HSE run on AgCu₂RbSeTe (Cm, no. 8) finished: ρ_calc = 4.456 g/cm³, avg. NN distance rNN = 2.584 Å, lattice parameter a = 10.09 Å, b = 5.517 Å, lattice constant c = 7.059 Å, lattice angle β of the conventional cell = 91.97 deg
r²SCAN run on AlOs₃Tc₄ (Pmm2, no. 25) finished: mean atomic volume = 14.1 Å3/atom
r2SCAN+U run on F₆MgMoRb (Imma, no. 74) finished: electron mass parallel to the b-axis = 0.55 m₀, effective mass of electrons along the crystallographic c axis = 1.9 m₀, a-axis electron effective mass = 2.0 m₀
r2SCAN+rVV10 run on IrO₄Ta (I4₁md, no. 109) finished: compression modulus = 271 GPa
r²SCAN run on Au₂Si₂Tb (I4/mmm, no. 139) finished: ε2 at 0.5 eV excluding the intraband (Drude) term = 5.5, ε2 at 0.75 eV excluding the intraband (Drude) term = 25, ε2 at 1 eV excluding the intraband (Drude) term = 28, ε2 at 1.25 eV excluding the intraband (Drude) term = 26, ε2 at 1.5 eV excluding the intraband (Drude) term = 22, ε2 at 2 eV excluding the intraband (Drude) term = 16
r²SCAN run on Cu₂Sc₂Sn (Cmmm, no. 65) finished: reflectance at 450 nm = 44 %, reflectance at 550 nm = 50 %, reflectance at 633 nm = 52 %, reflectance at 650 nm = 52 %
r²SCAN run on Ag₃AmS₃ (R3̄, no. 148) finished: saturation magnetization = 0.45 T, electron spin polarisation at εF = 100 %
r2SCAN+rVV10 run on amorphous Sb30Ge10Se36Te24 (remark: a learned potential made the glass) finished: volumetric mass density = 5.322 g/cm³, Young's modulus E = 20.0 GPa, ⟨CN⟩ = 2.63, average distance between bonded atoms = 2.682 Å, formation energy E_f = -0.109 eV/atom
r2SCAN+rVV10 run on ClH₂I₃Np₂ (P3m1, no. 156) finished: average electron effective mass = 2.00 m₀
r²SCAN run on Ni2Rh2IrPt2 (C2/m) finished: elastic shear modulus = 107 GPa, elastic modulus = 281 GPa, lateral contraction ratio ν = 0.31, ρ_calc = 15.8 g/cm³, inverse volume compressibility = 244 GPa, A^U = 0.58
r²SCAN run on CoCuNi₂Pt₄ (P4mm, no. 99) finished: elastic shear modulus = 94.1 GPa, elastic modulus = 248 GPa, lateral contraction ratio ν = 0.32, ρ_calc = 16 g/cm³, inverse volume compressibility = 227 GPa, A^U = 0.56
HSE06 + SOC run on Ba₂Bi₂Sr (Cmc2₁, no. 36) finished: intrinsic σ/τ at 600 K = 0.00073 ×10¹⁸ per Ω m s, intrinsic σ/τ at 900 K = 0.023 ×10¹⁸ per Ω m s